trigonal Nb2SSeTe2 in #156
functional: rev-vdW-DF2
lowest zone-center optical phonon frequency (negative if imaginary): 18.98 cm⁻¹

tetragonal Ti3Pt4Bi4 in #121
functional: SCAN0
calculated Eg (direct): 2.288 eV

cubic Cs2GaNpCl6 in #225
functional: HSE06
calculated E_gap: 3.44 eV

rhombohedral Na4Sc3VO8 in #166
functional: r2SCAN+U
energy above the hull (EAH): 12 meV per atom
mass density: 3.71 g/cm3

LaIrF7 in P21/c
functional: r2SCAN
elastic tensor component C44: 46.6 GPa
elastic tensor component C55: 34.2 GPa
elastic tensor component C66: 27.9 GPa
elastic tensor component C15: 16.5 GPa
elastic tensor component C25: -13.5 GPa
elastic tensor component C35: -0.8 GPa

monoclinic CsCu2VBr8 in #12
functional: r2SCAN+rVV10
spin polarization ratio at the Fermi level: 100 %

monoclinic CoAuTe4 in #12
functional: r2SCAN+rVV10
dNN(Co–Te): 2.53 angstrom
dNN(Au–Te): 2.70 angstrom

SrCuZnGa in R3m
functional: r2SCAN
magnitude of the Cu quadrupole coupling constant: 31.9 MHz
position of the highest-frequency peak in the copper NQR spectrum: 15.9 MHz
electric field gradient (EFG) Vzz at zinc nuclei: 8.10 ×10²¹ V/m²
asymmetry parameter of the electric field gradient at Zn: 0.00
magnitude of the Zn quadrupole coupling constant: 23.9 MHz
position of the highest-frequency peak in the zinc NQR spectrum: 7.17 MHz